DFT results

When orthorhombic MnSO4 (Cmcm, orthorhombic) is calculated with r2SCAN+U, the number of 3d electrons per manganese atom in filled states is 5.1, the manganese 3d band centre (filled states only, valence band top at zero) is -2.04 eV, the number of 3p electrons per sulfur atom in filled states is 1.2, the sulfur 3p band centre (filled states only, valence band top at zero) is -7.23 eV, the number of 2p electrons per oxygen atom in filled states is 5.0 and the oxygen 2p band centre (filled states only, valence band top at zero) is -4.01 eV.
When monoclinic CsYVS4 (P2_1/m, monoclinic) is calculated with r2SCAN+rVV10, the number of 5p electrons per cesium atom in filled states is 6.0, the cesium 5p band centre (filled states only, valence band top at zero) is -8.83 eV, the number of 4d electrons per yttrium atom in filled states is 1.7, the number of 3d electrons per vanadium atom in filled states is 3.7, the vanadium 3d band centre (filled states only, valence band top at zero) is -3.10 eV and the number of 3p electrons per sulfur atom in filled states is 4.7.
We ran r2SCAN+U on trigonal LaCr(AsO4)2 (P-3m1, trigonal) and found that its number of 4s electrons per arsenic atom in filled states is 0.5, its arsenic 4s band centre (filled states only, valence band top at zero) is -8.90 eV, its number of 4p electrons per arsenic atom in filled states is 1.1, its arsenic 4p band centre (filled states only, valence band top at zero) is -5.12 eV, its number of 2p electrons per oxygen atom in filled states is 4.9 and its oxygen 2p band centre (filled states only, valence band top at zero) is -2.82 eV.
We ran r2SCAN+rVV10 on triclinic HgC3NH4Br2 (P-1, triclinic) and found that its number of 2p electrons per carbon atom in filled states is 2.9, its carbon 2p band centre (filled states only, valence band top at zero) is -5.05 eV, its number of 4p electrons per bromine atom in filled states is 5.5 and its bromine 4p band centre (filled states only, valence band top at zero) is -1.54 eV.